Calculated properties

Task: estimate the r²SCAN result for Na6InSn2 (space group R-3m).
Answer: DOS(E$_F$) 0.34 per eV per atom